{"formula": "CaAgF4", "sg": "I4/mcm", "xc": "DFT-r2SCAN", "cell volume [Å³]": 330.0, "number of atoms in the cell": 24}
{"formula": "CaAlSiN3", "sg": "Cc", "xc": "DFT-r2SCAN", "cell volume [Å³]": 280.3, "number of formula units Z": 4, "volume per atom [Å³]": 11.68}
{"formula": "BaRh2B2", "sg": "I4/mmm", "xc": "r2SCANh", "cell volume [Å³]": 174.4, "number of atoms in the cell": 10, "volume per atom [Å³]": 17.44}
{"formula": "La2BiTe", "sg": "I41/amd", "xc": "DFT-r2SCAN", "cell volume [Å³]": 569.4, "number of atoms in the cell": 16}
{"formula": "Ca3N2", "sg": "P-3m1", "xc": "DFT-PBEsol", "cell volume (Z = 1) [Å³]": 84.28, "volume per atom [Å³]": 16.86}
{"formula": "Mg2YFe2", "sg": "I4/mmm", "xc": "MS0", "cell volume [Å³]": 196.0, "number of formula units Z": 2, "volume per atom [Å³]": 19.60}
{"formula": "AgAu3Br3I", "sg": "Cm", "xc": "DFT-HSE06", "cell volume [Å³]": 620.7, "number of atoms in the cell": 16}
{"formula": "In2AlGaPAs3", "sg": "Pmm2", "xc": "PET-OMat-S (machine-learned potential)", "cell volume [Å³]": 205.7, "number of atoms in the cell": 8}
{"formula": "SrB6", "sg": "Pm-3m", "xc": "vdW-DF-cx", "cell volume (Z = 1) [Å³]": 73.43}
{"formula": "LiCr2F6", "sg": "C2/c", "xc": "DFT-r2SCAN", "cell volume [Å³]": 396.7, "number of formula units Z": 4}
{"formula": "hexagonal close-packed Lu", "xc": "TPSS", "cell volume (2 atoms) [Å³]": 44.75}
{"formula": "ZrCoZnIn", "sg": "F-43m", "xc": "DFT-r2SCAN", "cell volume [Å³]": 258.1, "number of atoms in the cell": 16, "volume per atom [Å³]": 16.13}
{"formula": "Ti5Ge3", "sg": "P63/mcm", "xc": "r2SCAN+D3", "cell volume (Z = 2) [Å³]": 251.5}
{"formula": "CoIr", "sg": "P4/mmm", "xc": "DFT-PBE", "remark": "doubtful", "cell volume [Å³]": 25.30, "number of formula units Z": 1}
{"formula": "Hg4[B3O5(OH)]2·H2O", "sg": "P1", "xc": "DFT-r2SCAN", "cell volume (Z = 1) [Å³]": 367.7, "volume per atom [Å³]": 13.62}
{"formula": "La3FeBi", "sg": "R3m", "xc": "DFT-HSE06", "cell volume (hexagonal axes, 15 atoms) [Å³]": 437.8}
{"formula": "ScPt5Sb", "sg": "P4/mmm", "xc": "OFR2", "cell volume [Å³]": 119.7, "number of formula units Z": 1}
{"formula": "RuCo3Al4", "sg": "P4/mmm", "xc": "DFT-PBEsol", "cell volume (8 atoms) [Å³]": 94.88}
{"formula": "Ti5TaAl2C4", "sg": "P3m1", "xc": "DFT-r2SCAN", "cell volume (12 atoms) [Å³]": 152.9, "volume per atom [Å³]": 12.74}
{"formula": "Li3Pb2Lu3Te8", "sg": "R-3m", "xc": "r2SCAN+rVV10", "cell volume (hexagonal axes, Z = 3) [Å³]": 1462}
{"formula": "HfZrW2Mo2", "sg": "Imm2", "xc": "DFT-PBEsol", "cell volume (12 atoms) [Å³]": 214.0}
{"formula": "Au2I3Br", "sg": "P-1", "xc": "r2SCAN+rVV10", "cell volume [Å³]": 419.8, "number of atoms in the cell": 12}
{"formula": "Y10Si17", "sg": "Imm2", "xc": "DFT-r2SCAN", "cell volume (Z = 2) [Å³]": 1073, "volume per atom [Å³]": 19.87}
{"formula": "Ag3TiS4", "sg": "P-43m", "xc": "DFT-PBEsol", "cell volume (Z = 1) [Å³]": 207.4}
{"formula": "PdVS2", "sg": "R-3m", "xc": "DFT-r2SCAN", "cell volume (hexagonal axes, Z = 3) [Å³]": 197.3}
{"formula": "perovskite YScO3", "xc": "DFT-HSE06", "cell volume (Z = 4) [Å³]": 244.0}
{"formula": "alpha-V2O5", "xc": "DFT (LDA)", "remark": "doubtful: it relaxed to a cell whose proportions differ from the given one's by over 8%", "cell volume [Å³]": 163.0, "number of atoms in the cell": 14}
{"formula": "La2Pd2Zn", "sg": "C2/m", "xc": "DFT-HSE06", "cell volume [Å³]": 231.4, "number of atoms in the cell": 10, "volume per atom [Å³]": 23.14}
{"formula": "HfZrGe2O8", "sg": "I-4", "xc": "optB88-vdW", "cell volume [Å³]": 257.0, "number of formula units Z": 2}
{"formula": "AgMnSe2", "sg": "R3m", "xc": "DFT-PBEsol", "cell volume (hexagonal axes) [Å³]": 244.4, "number of atoms in the cell": 12, "volume per atom [Å³]": 20.37}
{"formula": "Pd4Mg3Al", "sg": "Im-3m", "xc": "DFT-PBEsol", "cell volume [Å³]": 240.9, "number of formula units Z": 2, "volume per atom [Å³]": 15.06}
{"formula": "1T-SnSe2", "sg": "P-3m1", "xc": "PBE+D3(BJ)", "cell volume (3 atoms) [Å³]": 76.75}